## tetragonal Nb2Co in I4/mcm, (110) biaxial strain, ε = +3%
PET-OMAD-S (machine-learned potential) results
minimum optical phonon frequency ω_min at the Γ point (imaginary modes negative): 120.6 cm-1

## tetragonal ZnBeSi2N4 in I-4, vacant N site (VN)
r2SCAN with HSE06 band edges results
remark: further charges may be stable
emission linewidth at 300 K for hole capture by the 0 charge state: 0.58 eV

## orthorhombic Al3As2Sb in Cmc21
GGA-PBEsol results
minimum optical phonon frequency ω_min at the Γ point (imaginary modes negative): 45.51 cm-1

## collinsite (Ca2Mg(PO4)2·2H2O), Mg-on-Ca antisite defect (MgCa), at the allowed chemical potentials that minimize its formation energy
r2SCAN with HSE06 band edges results
remark: further charges may be stable
E_f(q = +1, E_F = E_VBM): -0.77 eV
E_f(q = 0, E_F = E_VBM): 0.54 eV
E_f(q = -1, E_F = E_VBM): 7.87 eV
E_f(q = -2, E_F = E_VBM): 15.18 eV

## Ni7Ge in Fm-3m
r²SCAN results
K_0: 209 GPa

## tetragonal CaThV2O8 in I-4m2
the study of doping limits (r2SCAN, against HSE06's band edges) results
upper limit of the Fermi level under n-type doping, measured down from the CBM: 0.23 eV
p-type doping limit above the VBM: 2.22 eV

## monoclinic HfTi2Ni3PdAs4 in Pm
r²SCAN results
electric field gradient V_zz at Hf: -7.72 ×10²¹ V/m²
Hf-site field-gradient asymmetry parameter: 0.36
Hf NQCC (absolute value): 629 MHz
Hf NQR frequency ν_NQR (highest line): 133 MHz

## orthorhombic TaCrAl in Imma
r²SCAN results
Ta 5d projected DOS at the Fermi level (states/eV per Ta atom): 0.87
Cr 3d projected DOS at the Fermi level (states/eV per Cr atom): 0.59
Al 3p projected DOS at the Fermi level (states/eV per Al atom): 0.15